First-principles data

With HSE06 with independent particles, we obtain for cubic BeS2 [Pa-3] (wavelength: 589) a HSE06 absorption coefficient at 589 nm of 0 per μm and an ion-clamped IPA dielectric constant computed on HSE06 bands of 7.50.